Computed values

Compound  Space group  Method  Result
Fe2(O2)F5  Imma  HSE06 hybrid DFT  max abs(m) in Fe atomic spheres 4.13 μB; max abs(m) in O atomic spheres 0.51 μB; max abs(m) in F atomic spheres 0.15 μB
FeTeBr<sub>7</sub>  P1  HSE06 hybrid DFT  max abs(m) in Fe atomic spheres 3.90 μB; max abs(m) in Br atomic spheres 0.18 μB
CoGaF<sub>5</sub>  C2/c  HSE06 hybrid DFT  max abs(m) in Co atomic spheres 2.62 μB
HgRuF<sub>5</sub>  C2/c  HSE06 hybrid DFT  max abs(m) in Ru atomic spheres 0.64 μB
CrSnRuO6  P42nm  HSE06 hybrid DFT  max abs(m) in Cr atomic spheres 2.39 μB; max abs(m) in Ru atomic spheres 1.63 μB; max abs(m) in O atomic spheres 0.12 μB
In<sub>2</sub>NbCl<sub>6</sub>  P2<sub>1</sub>/c  HSE06 hybrid DFT  max abs(m) in Nb atomic spheres 0.62 μB
KGdCoO3  Cmcm  HSE06 hybrid DFT  max abs(m) in Gd atomic spheres 6.87 μB; max abs(m) in Co atomic spheres 2.41 μB; max abs(m) in O atomic spheres 0.13 μB
CsTiF<sub>4</sub>  P4/nmm  HSE06 hybrid DFT  max abs(m) in Ti atomic spheres 0.70 μB
Mn<sub>6</sub>OF<sub>11</sub>  Cm  HSE06 hybrid DFT  max abs(m) in Mn atomic spheres 4.27 μB
KMgFe(PO<sub>4</sub>)<sub>2</sub>  P2<sub>1</sub>/c  HSE06 hybrid DFT  max abs(m) in Fe atomic spheres 3.98 μB
double perovskite BaLaMn<sub>2</sub>O<sub>6</sub>  -  HSE06 hybrid DFT  max abs(m) in Mn atomic spheres 3.16 μB
TlMgRu<sub>2</sub>O<sub>8</sub>  C2/m  HSE06 hybrid DFT  max abs(m) in Ru atomic spheres 0.62 μB; max abs(m) in O atomic spheres 0.18 μB